DFT results

Within DFT-r2SCAN, orthorhombic BaSrSiO<sub>4</sub> (P2<sub>1</sub>2<sub>1</sub>2<sub>1</sub>) (for T = 600 K) is found to have a phonon frequency at 50% of cumulative κ<sub>lat</sub> (grain size 100 nm) of 55 cm^-1 and a phonon frequency at 90% of cumulative κ<sub>lat</sub> (grain size 100 nm) of 249 cm^-1.

monoclinic Hf<sub>2</sub>ZrSe<sub>6</sub> (C2/m) was studied in r2SCAN+rVV10, where its 46 component of the elastic stiffness tensor in Voigt notation equals 21.4 GPa.